{"formula": "rhombohedral RbV(SO4)2", "sg": "R-3, no. 148", "xc": "r²SCAN+U", "rms displacement at 298 K (Rb, c) [Å]": 0.200, "rms displacement at 298 K (Rb, perpendicular to c) [Å]": 0.131, "rms displacement at 298 K (V, c) [Å]": 0.117, "rms displacement at 298 K (V, perpendicular to c) [Å]": 0.076, "rms displacement at 298 K (S, c) [Å]": 0.110, "rms displacement at 298 K (S, perpendicular to c) [Å]": 0.084}
{"formula": "Al2GeTe", "sg": "I-42d", "xc": "r²SCAN+rVV10", "gap slope with pressure [meV/GPa]": -27.6, "theoretical gap slope with log volume [eV]": 1.58, "theoretical least direct gap slope with log volume [eV]": 1.58, "hydrostatic bulk modulus [GPa]": 57.4}